DFT results

Crystal; Space group; Method; Result
Ti2NiAs; P21/m; r2SCAN+rVV10; "cell volume 117.7 Å³; number of formula units Z 2"
monoclinic Ga3InAs2Sb2; #8; r2SCAN meta-GGA; cell volume (16 atoms) 435.7 Å³
trigonal Hg5MgSe3Te3; #156; PET-OMat-S (machine-learned potential); "cell volume (Z = 1) 398.7 Å³; volume per atom 33.23 Å³"
rhombohedral Hf3Si3N8; #166; DFT (PBE); "cell volume (hexagonal axes) 461.2 Å³; number of atoms in the cell 42"
tetragonal W2C; #140; PET-OMat-S (machine-learned potential); cell volume (12 atoms) 144.9 Å³
cubic IrBiBa2O6; #225; r2SCAN meta-GGA; cell volume (40 atoms) 613.6 Å³
Ni2GeSi; P21/m; DFT (PBE); "cell volume 103.8 Å³; number of formula units Z 2; volume per atom 12.98 Å³"
tetragonal Ga2IrCo3V2; #115; DFT (PBE); "cell volume 101.0 Å³; number of formula units Z 1; volume per atom 12.63 Å³"
orthorhombic BeCuMg; #63; r2SCAN meta-GGA; "cell volume 305.3 Å³; number of atoms in the cell 24"
monoclinic Sr2P2Se6; #14; HSEsol; cell volume (Z = 2) 524.6 Å³
monoclinic SnSr3Se2S2; #8; r2SCAN+rVV10; cell volume (Z = 2) 456.6 Å³
rhombohedral W3Cr3Ge2; #155; r2SCAN meta-GGA; "cell volume (hexagonal axes) 326.2 Å³; number of formula units Z 3"
Mg2NiAu; Fm-3m; SCAN+rVV10; "cell volume (Z = 4) 238.7 Å³; volume per atom 14.92 Å³"
orthorhombic CuYBaO3; #62; r2SCAN+rVV10; "cell volume (24 atoms) 392.9 Å³; volume per atom 16.37 Å³"
orthorhombic AgCuRb2H4; #70; r2SCAN meta-GGA; cell volume (Z = 8) 1219 Å³
orthorhombic Sn2NiPd; #26; r2SCAN meta-GGA; "cell volume (Z = 2) 145.1 Å³; volume per atom 18.13 Å³"